| Formula | Theory | Remark | Result |
|---|---|---|---|
| amorphous germanium-arsenic-selenium-sulfur (27 at.% Ge, 23 at.% As, 44 at.% Se and 6 at.% S) | r²SCAN+rVV10 | a learned potential made the glass; this method failed its lab check; its conductivities tend to be low | κAF at 100 K 0.140 W/m·K; κAF at 150 K 0.150 W/m·K; κAF at 200 K 0.154 W/m·K; κAF at 250 K 0.156 W/m·K; κAF at 400 K 0.158 W/m·K; κAF at 500 K 0.159 W/m·K |
| a-Zn-Sn-Ga-O (cation ratio Zn:Sn:Ga = 58:30:12) | r²SCAN+rVV10 | a learned potential made the glass; this method failed its lab check; its conductivities tend to be low | κAF at 600 K 0.895 W/m·K |